First-principles data

[r²SCAN] O2 Si1(010) surface (space group P-1, #2), terminated by O over Si: computed surface electronic gap = 1.33 eV
[r²SCAN] O4 Sn2 Ti1(110) surface (space group P4_2/mbc, #135), terminated by Sn over O: computed surface electronic gap = 1.22 eV
[r2SCAN+rVV10] Ba2 S1 Se1(10-14) surface (space group R-3m, #166), terminated by Ba2 S1 Se1 over Ba2 S1 Se1: computed surface electronic gap = 2.19 eV
[r²SCAN] Ba4ZrN4 (space group P-1), (-113) surface, ending in N (out of Ba2ZrN2) over Ba (out of BaN), N (out of BaN), Ba2ZrN (out of Ba2ZrN2) and BaN: computed surface electronic gap = 0.54 eV
[r2SCAN+U] Mg1 Ni2 O3(103) surface (space group Immm, #71), terminated by Mg1 Ni2 O3 over Mg1 Ni2 O3: computed surface electronic gap = 3.15 eV
[r²SCAN] monoclinic In2Ge2O7(111) surface, terminated by O over InO: computed surface electronic gap = 2.03 eV
[r2SCAN+rVV10] Bi1 S6 Sb3(001) surface (space group P2_1/m, #11), terminated by S over S and Sb: computed surface electronic gap = 0.98 eV
[r²SCAN] B2 O5 Sr2(001) surface (space group P2_1/c, #14), terminated by O over O and B: computed surface electronic gap = 4.41 eV
[r²SCAN] HfNb3O6 (space group R-3), (11-20) surface, ending in O over O (out of NbO2), NbO (out of NbO2) and NbO: computed surface electronic gap = 1.27 eV
[r²SCAN] Bi1 Ir1 O6 Sr2(11-20) surface (space group R-3, #148), terminated by O over O and O: computed surface electronic gap = 0.17 eV
[r²SCAN] Ba4ErRu3O12 (space group Cm), (010) surface, ending in half a plane of O over half a plane of O and Ba4ErRu3O4 (remark: 4f levels left out): computed surface electronic gap = 0.39 eV
[r²SCAN] Ge1 Mg1 O8 P2(001) surface (space group C2/m, #12), terminated by half a plane of Ge over O: computed surface electronic gap = 2.92 eV
[r2SCAN+U] pseudobrookite Fe2TiO5(001) surface, terminated by Fe over O: computed surface electronic gap = 2.18 eV
[r2SCAN+U] Ba2 O9 P2 V1(100) surface (space group C2/c, #15), terminated by O over O and Ba: computed surface electronic gap = 2.30 eV
[r²SCAN] CaTaO2N (space group Pmc21), (100) surface, ending in half a plane of CaO over O: computed surface electronic gap = 2.01 eV
[r²SCAN] Al1 Co2 Sb1 Ta2(101) surface (space group I-42d, #122), terminated by half a plane of Co over TaSb, Co and TaAl: computed surface electronic gap = 0.00 eV